At the DFT-PBE level, RuNiGe2 (Pmn2_1) shows a cell volume (Z = 2) of 115.6 Å³ and a volume per atom of 14.44 Å³.

According to DFT-r2SCAN, Ti2V2Si3Ge (Pm) has a unit cell volume of 113.5 Å³ and a number of formula units Z of 1.

According to DFT-PBE, ZrGa2 (Cmmm) has a unit cell volume (Z = 4) of 216.2 Å³ and a volume per atom of 18.01 Å³.

According to DFT-PBEsol, Mg4CdSnS6 (P2/m) has a unit cell volume (Z = 1) of 226.9 Å³.

At the GFN1-xTB (tight binding) level, SnSi2Ge2 (Cm) shows a unit cell volume (20 atoms) of 492.8 Å³ and a volume per atom of 24.64 Å³.

At the DFT-PBEsol level, L21 TiFe2Sn shows a cell volume (16 atoms) of 212.5 Å³.

According to LAK, NbPd (P4/mmm) has a cell volume V (Z = 1) of 33.98 Å³ and a volume per atom of 16.99 Å³.

According to DFT-r2SCAN, Y2TeS (R3m) has a unit cell volume (hexagonal axes) of 300.0 Å³ and a number of formula units Z of 3.

At the DFT-r2SCAN level, Ta4FeGe (P4/nbm) shows a unit cell volume (Z = 2) of 195.4 Å³.

According to DFT-r2SCAN, Sr2YMg9 (R-3m) has a volume of the unit cell (hexagonal axes, Z = 3) of 1007 Å³ and a volume per atom of 27.97 Å³.

At the SevenNet-0+D3(BJ) (machine-learned potential) level, Zr2O3Te (Pmm2) shows a unit cell volume of 235.1 Å³, a number of formula units Z of 2 and a volume per atom of 19.59 Å³.

At the DFT-r2SCAN level, FeIr6Zn (P4/mmm) shows a unit cell volume of 111.4 Å³ and a number of formula units Z of 1.

According to HSE12, Ag3PdZn2Si4 (C2) has a volume of the conventional unit cell of 350.1 Å³ and a number of formula units Z of 2.

At the DFT-PBEsol level, Ba5SrS5O (Cm) shows a conventional cell volume (Z = 2) of 698.9 Å³.

At the DFT-r2SCAN level, L12 TaCo3 shows a conventional cell volume of 47.40 Å³ and a number of atoms in the cell of 4.

At the optB86b-vdW level, BS (P2/m) shows a unit cell volume (8 atoms) of 114.7 Å³ and a volume per atom of 14.34 Å³.

At the DFT-r2SCAN level, MgHgPb2As3P (P1) shows a unit-cell volume of 231.1 Å³ and a number of formula units Z of 1.

According to r2SCAN+rVV10, C16H16ClNO2 (P-1) has a cell volume V (72 atoms) of 665.3 Å³.

At the DFT-r2SCAN level, Sr2NiSi3 (Pmm2) shows a unit-cell volume (6 atoms) of 133.0 Å³ and a volume per atom of 22.17 Å³.

At the DFT-PBEsol level, Pd2Cu2Ag3 (Cm) shows a volume of the conventional unit cell (Z = 2) of 204.6 Å³.

According to DFT-HSE06, Co4RuWSi4 (Cmmm) has a cell volume V of 239.1 Å³, a number of atoms in the cell of 20 and a volume per atom of 11.96 Å³.

At the DFT-r2SCAN level, filled skutterudite BaOs4As12 shows a unit-cell volume (Z = 2) of 638.5 Å³.

At the GFN1-xTB (tight binding) level, Bi4Te3SSe2 (Pm) shows a cell volume V of 272.6 Å³ and a number of formula units Z of 1.

At the AM05 level, paraelectric LiNbO3 shows a unit-cell volume (hexagonal axes) of 318.8 Å³ and a number of formula units Z of 6.